Calculated properties

orthorhombic ZnRhSr₂ (Amm2) | r²SCAN | unit-cell volume (Z = 2) 226.6 Å³ | volume per atom 28.33 Å³
orthorhombic Mo₆Cs₃Se₇ (Amm2) | r²SCAN | unit-cell volume 1043 Å³ | number of formula units Z 2
MoTe2 (P-6m2) | LDA | unit-cell volume 80.35 Å³ | number of formula units Z 1
Sr2Pt3ZnSb4 (P-4m2) | PBEsol | unit-cell volume (Z = 1) 230.9 Å³ | volume per atom 23.09 Å³
AlBN2 (P3m1) | rev-vdW-DF2 | unit-cell volume 97.75 Å³ | number of atoms in the cell 12
trigonal SnTl₂Sb₂Te₆ (P3̄1m) | r²SCAN+rVV10 | unit-cell volume (Z = 1) 382.8 Å³
B5N2P2As (Cm) | BEEF-vdW | unit-cell volume (20 atoms) 193.1 Å³
triclinic ordered Ta₀.₇₅Nb₀.₂₅AsP (P1) | HSE06 | unit-cell volume 202.2 Å³ | number of atoms in the cell 12 | volume per atom 16.85 Å³
o-B₆S | r²SCAN+rVV10 | unit-cell volume 251.4 Å³ | number of atoms in the cell 28
CeRu4Sb12 (Im-3) | HSEsol | unit-cell volume 777.6 Å³ | number of formula units Z 2 | volume per atom 22.87 Å³
rhombohedral Sr₃As₂O₆ (R3̄) | r²SCAN | unit-cell volume (hexagonal axes) 527.7 Å³ | number of atoms in the cell 33
wurtzite GaN (P6₃mc) | PBE | unit-cell volume 47.16 Å³ | number of atoms in the cell 4